crystal	space group	case	functional	result
Ba2HfNbO6	Fm-3m	bands: r2scan, kelvin: 600	r²SCAN+DMFT on the frontier bands at 600 K, paramagnetic	paramagnetic DMFT energy gap in a low-energy model of the frontier bands 0.0 eV; paramagnetic-state persistent on-site moment (one Cartesian component) from dynamical mean-field theory on the frontier bands 0.5 Bohr magnetons
cubic SrVO3	Pm-3m, No. 221	bands: r2scan, kelvin: 600	r²SCAN+DMFT on the frontier bands at 600 K, paramagnetic	paramagnetic DMFT energy gap in a low-energy model of the frontier bands 0.0 eV